Simulation summary

CuC6N2H8Cl (C2/c, no. 15) by r²SCAN+rVV10 → exfoliation energy 15.8 meV/Å², depth of a free layer's highest filled level below the vacuum's 3.86 eV, net moment of a free layer 0 μB per nm², calculated excess of a free layer's least direct gap over its band gap 0.00 eV, calculated excess of a free layer's band gap over the crystal's 0.01 eV
AlTeBr (Pca2_1, no. 29), orbitals: Al Br Te by r²SCAN+rVV10 → exfoliation energy 11.7 meV/Å², share of Al s at the top of a free layer's filled states 0.0 %, share of Al p at the top of a free layer's filled states 3 %, share of Br s at the top of a free layer's filled states 0.0 %, share of Br p at the top of a free layer's filled states 32 %, share of Te s at the top of a free layer's filled states 1 %
YPtCl7 (R3, no. 146) by r²SCAN+rVV10 → exfoliation energy 10.1 meV/Å²
Li2CuTaSe4 (I222, no. 23) by vdW-DF-cx → exfoliation energy 17.6 meV/Å²
PtTe4 (C2/m) by r²SCAN+D4 → exfoliation energy 19.6 meV/Å²
Pd(NO3)2 (P2_1/c, no. 14) by r²SCAN+rVV10 → exfoliation energy 21.4 meV/Å²
HgTe2O5 (P21) by r²SCAN+rVV10 → exfoliation energy 29.4 meV/Å²
Cs7BiTe (Amm2) by rev-vdW-DF2 → exfoliation energy 12.2 meV/Å²
Sb2Se2S (R-3m, no. 166) by r²SCAN+rVV10 → exfoliation energy 19.2 meV/Å²
CrOCl (Pmmn) by r²SCAN+rVV10 → exfoliation energy 15.1 meV/Å², exfoliation energy without the dispersion term 2.3 meV/Å²
TmHCl2 (P6_3/mmc, no. 194) by optB86b-vdW (remark: 4f levels left out) → exfoliation energy 17.5 meV/Å², depth of a free layer's highest filled level below the vacuum's 7.39 eV, calculated excess of a free layer's least direct gap over its band gap 0.12 eV, calculated excess of a free layer's band gap over the crystal's 0.36 eV, step in the vacuum level across a free layer 0.00 eV
Te2SO7 (Pmn21) by r²SCAN+D4 → exfoliation energy 43.7 meV/Å²
AgSb2Te4 (R3m, no. 160) by r²SCAN+rVV10 → exfoliation energy 34.6 meV/Å², exfoliation energy without the dispersion term 15.4 meV/Å²
NbTe2I2 (C2/m) by vdW-DF-cx → exfoliation energy 17.5 meV/Å²
BiTeBr (P3m1, no. 156) by r²SCAN+D4 → exfoliation energy 13.2 meV/Å²
NbS2Br2 (C2/m, no. 12) by r²SCAN+rVV10 → exfoliation energy 14.4 meV/Å², depth of a free layer's highest filled level below the vacuum's 5.89 eV, net moment of a free layer 0 μB per nm², calculated excess of a free layer's least direct gap over its band gap 0.02 eV, calculated excess of a free layer's band gap over the crystal's 0.26 eV